DFT results

r²SCAN gives the sodium bismuth oxide NaBiO2 (C2/c, No. 15) a rigidity modulus of 24.7 GPa, an E of 63.1 GPa, a Poisson coefficient of 0.28, a ρ_calc of 7.07 g cm⁻³, a B of 41.8 GPa and a universal anisotropy factor AU of 1.7.

r²SCAN predicts that the lithium palladium boride Li2Pd6B (P4/mmm, No. 123) has a rigidity modulus of 38 GPa and an E of 105 GPa.